compound	symmetry	method	result
monoclinic Sc2GeO5	C2/c, no. 15	r2SCAN meta-GGA	shear modulus 67.4 GPa; E-modulus 176 GPa; Poisson's ratio ν 0.31; theoretical density 3.97 g cm⁻³; K 153 GPa; A_U 0.41
monoclinic Sc3Te2S2	C2/m, no. 12	GGA-PBEsol	E_f -1.64 eV/atom